Computed values

crystal & symmetry & functional & result \\
\hline
ReO3-type calcium hexafluorozirconate & - & rMS-RPBEl & volume of the conventional unit cell 656.6 Å³; number of atoms in the cell 32; volume per atom 20.52 Å³ \\
PdPt2 & Immm & PET-OMat-S (machine-learned potential) & volume of the conventional unit cell 92.80 Å³; number of formula units Z 2 \\
α-tungsten & - & PBEsol & volume of the conventional unit cell (2 atoms) 31.34 Å³ \\
Ag9Ge2O8(NO3) & P1 & r²SCAN & conventional cell volume (23 atoms) 331.7 Å³ \\
Cs$_4$Ca$_3$F$_{10}$ & I4/mmm & r²SCAN & cell volume 669.1 Å³; number of atoms in the cell 34 \\
CoCu$_2$In$_3$ & C2/m & PBEsol & volume of the conventional unit cell (12 atoms) 187.7 Å³ \\
monoclinic tungsten trioxide & P2$_1$/c & PBEsol & volume of the conventional unit cell (Z = 8) 437.9 Å³ \\
ZrB (zirconium monoboride) & R$\bar{3}$m & r²SCAN & cell volume V (hexagonal axes) 166.9 Å³; number of formula units Z 6 \\
GeP (germanium phosphide) & Fm$\bar{3}$m & r²SCAN+D4 & volume of the conventional unit cell 134.7 Å³; number of formula units Z 4; volume per atom 16.84 Å³ \\
SrLaPd & C2/m & r²SCAN & unit cell volume (12 atoms) 406.7 Å³ \\
Ag4GeSb3 & Pm-3m & PET-OMat-S (machine-learned potential) & unit cell volume (8 atoms) 187.1 Å³ \\
PtCu$_3$Al$_6$ & P3m1 & PET-OMat-S (machine-learned potential) & unit cell volume (10 atoms) 153.1 Å³; volume per atom 15.31 Å³ \\
Mg$_2$Cd$_5$Te$_7$ & R3m & r²SCAN & volume of the conventional unit cell (hexagonal axes, Z = 3) 1462 Å³; volume per atom 34.81 Å³ \\
LiAcSnSe$_3$ & P2$_1$/m & r²SCAN+rVV10 & cell volume V (Z = 2) 336.1 Å³; volume per atom 28.01 Å³ \\
CaIrO3-type magnesium metagermanate & - & mBEEF & volume of the conventional unit cell (Z = 4) 181.2 Å³; volume per atom 9.059 Å³ \\
PdBrF & P3m1 & rev-vdW-DF2 & unit cell volume 185.7 Å³; number of atoms in the cell 9 \\
TaNCl$_2$ & P2$_1$/m & r²SCAN+rVV10 & unit cell volume (Z = 2) 195.3 Å³ \\
NdFe2Al & Pmma & r²SCAN & cell volume (Z = 2) 147.0 Å³ \\
LiSr2ReO6 & I4/m & MACE-MPA-0 (machine-learned potential) & unit cell volume (Z = 2) 252.8 Å³; volume per atom 12.64 Å³ \\
SrAuCuSi2 & I-4m2 & TM & cell volume V 180.9 Å³; number of formula units Z 2 \\
NaCu$_3$ZrSe$_2$S$_2$ & Cmm2 & vdW-DF-cx & unit cell volume 391.0 Å³; number of formula units Z 2 \\
Cu$_2$PdGeO$_5$ & P2/m & r²SCAN & cell volume (72 atoms) 766.1 Å³ \\
B-type samarium oxide & - & vdW-DF2 & volume of the unit cell 483.0 Å³; number of atoms in the cell 30 \\
Hf$_2$Se$_3$ & C2/c & PET-OMat-S (machine-learned potential) & unit-cell volume (Z = 4) 451.0 Å³ \\